{"compound": "orthorhombic TeO2", "space_group": "Fdd2, orthorhombic", "system": "H at an interstitial site (H_i), in the growth that favours it most", "method": "r2SCAN with HSE06 band edges", "defect formation energy at the valence band maximum (q = +1) [eV]": -1.59, "defect formation energy at the valence band maximum (q = 0) [eV]": 1.76, "defect formation energy at the valence band maximum (q = -1) [eV]": 4.44}